DFT results

| crystal | space group | functional | remark | result |
|---|---|---|---|---|
| K$_3$Na$_3$NiF$_8$ | R$\bar{3}$m | r2SCAN+U | - | hole effective mass along c 37 m_0 |
| α-ADN ((NH$_4$)(N$_3$O$_4$)) | - | HSE06 | - | theoretical energy gap 4.25 eV |
| MoCr$_3$N | Pm$\bar{3}$m | r²SCAN | - | average atomic basin volume of molybdenum from Bader analysis 17.4 Å3; average atomic basin volume of chromium from Bader analysis 10.7 Å3; average atomic basin volume of nitrogen from Bader analysis 8.6 Å3 |
| Nb$_2$Se(001) [C2/m]/BaMg$_2$As$_2$(10$\bar{1}$1) [P$\bar{3}$m1] junction | - | r2SCAN+rVV10 | this method failed a lab check: work of separation | W$_{sep}$ 0.732 J/m² |